LaRh2Li4 (I4/mmm, #139) by DFT (PBEsol) → lowest optical phonon frequency at Γ (imaginary shown as negative) -39.20 1/cm
LaMg3(111) on a BaO2H2(10-1) substrate by r2SCAN+rVV10 → smallest cross-interface atomic separation 2.35 Å, interface dipole 1.87 eV
Ba3InSe4Cl (I4/mcm) by r2SCAN+rVV10 → Pugh's ratio B/G 1.73, longitudinal wave velocity 3.60 km s⁻¹, transverse elastic wave velocity v_t 2.05 km s⁻¹, average acoustic velocity 2.28 km s⁻¹, characteristic Debye temperature Θ 217 K, κ_min 0.44 W/(m K)
TiTaMoCo (F-43m) by DFT (r2SCAN) → logarithmic derivative of the magnetic moment with respect to volume 2.71, bulk modulus −V(∂P/∂V) 197 GPa
BSb (P42/mnm, #136), under +2.4% shear between [110] and [001] by PBEsol+D3(BJ) → calculated energy gap 0.5 eV
Cs2RbLuCl6 (Fm-3m, #225) by r2SCAN+rVV10 → V_zz(Cs) 0.00 ×10²¹ V/m², V_zz(Rb) 0.00 ×10²¹ V/m², V_zz(Lu) 0.00 ×10²¹ V/m², V_zz(Cl) 2.60 ×10²¹ V/m², EFG asymmetry parameter η at the Cl site 0.00, Cl quadrupolar coupling constant C_Q (absolute value) 5.13 MHz
Ba2MgZn5 (P1, #1) by DFT (r2SCAN) → formation energy per atom -0.2 eV per atom
Y2Pt3In5 (Cmc21, #36), V_Y× center by DFT (r2SCAN) → change in net magnetic moment per vacancy 0.00 μB
CaMgP2O7 (P-1, #2), Al_Mg center by hybrid DFT (HSE06) (remark: further charges may be stable) → transition level ε(+1/-1) measured from the VBM 6.32 eV, transition level ε(+1/-1) measured down from the CBM 0.90 eV
SnGe (P-1, #2), In_Sn center (site 2 of 3), 1/12 substitution by rev-vdW-DF2 (remark: doubtful: it includes the strain energy of another functional's geometry) → substitutional energy 0.3 eV
CuAu-I ordered InGaAs2 by r2SCAN and r2SCAN+rVV10 → ε_∞ 12.6, lattice contribution to the static dielectric constant 2.53, refractive index 3.55, optical anisotropy Δn 0.038, sub-bandgap reflectance 0.314, α_e 19.1 Å³ per formula unit
2H-MoS2 (P63/mmc, #194), Zr_Mo center by hybrid DFT (HSE06) → zero-phonon energy for hole capture at a centre of charge -2 0.79 eV, Franck–Condon shift for hole capture at charge -2 0.02 eV, emission peak energy for radiative hole capture in charge state -2 0.77 eV, spectral width of the emission at T = 300 K (h⁺ capture, initial q = -2) 0.07 eV
In29.4Sn8.8O61.8 glass by r2SCAN+rVV10 (remark: a learned potential made the glass) → harmonic heat capacity at 100 K 0.163 kJ/(kg K), harmonic heat capacity at 150 K 0.236 kJ/(kg K), harmonic heat capacity at 200 K 0.292 kJ/(kg K), harmonic heat capacity at 250 K 0.333 kJ/(kg K), harmonic heat capacity at 300 K 0.362 kJ/(kg K), harmonic heat capacity at 400 K 0.398 kJ/(kg K)
K2NiRhF6 (I4/mmm, #139) by r2SCAN+U → formation energy per atom -2.4 eV per atom
La6Cu8P8O3 (C222, #21) by DFT (r2SCAN) → mean Bader effective charge Q_B of La 1.78 e, mean Bader effective charge Q_B of Cu 0.19 e, mean Bader effective charge Q_B of P -1.01 e, mean Bader effective charge Q_B of O -1.36 e
NiCu2Zn (Fm-3m, #225) by PBEsol+DMFT → largest screened d-shell local moment in the paramagnetic phase 0.085 μB, largest instantaneous d-shell moment m_inst 0.936 μB, mass enhancement factor 1.291